Computed values

LaYCo2Si2 [P4mm]
functional: DFT-r2SCAN
remark: With all its spins parallel, the crystal lies 1.5 meV per spin above this order in r2SCAN, which is far less than in the model. So its spins don't follow the model, and none of these values can be relied on
mean spins with what they induce (Co): 0.55 μB

ZrWMn [Imma, No. 74]
functional: DFT-r2SCAN
mean spins with what they induce (Mn): 1.43 μB

Ba3CaMo2O9 [C2, No. 5]
functional: r2SCAN+U
mean spins with what they induce (Mo): 1 μB

BaAuF4 [I4/mcm, No. 140]
functional: DFT-r2SCAN
mean spins with what they induce (Au): 1 μB

CsFeBP3O11 [Pnma, No. 62]
functional: r2SCAN+U
mean spins with what they induce (Fe): 5 μB

SrCoSbO5 [C2/c]
functional: r2SCAN+U
mean spins with what they induce (Co): 4 μB

RbK2(CO3)2 [R-3m]
functional: DFT-r2SCAN
mean spins with what they induce (O): 0.17 μB

Na3MoF6 [P21/c]
functional: r2SCAN+U
mean spins with what they induce (Mo): 3 μB

VI2Br [Amm2, No. 38]
functional: r2SCAN+U+rVV10
mean spins with what they induce (V): 2 μB

Sr2IrO5 [Pnma]
functional: DFT-r2SCAN
mean spins with what they induce (Ir): 2.78 μB

NiAs-type cobaltous sulfide [P63/mmc, No. 194]
functional: DFT-r2SCAN
mean spins with what they induce (Co): 1.29 μB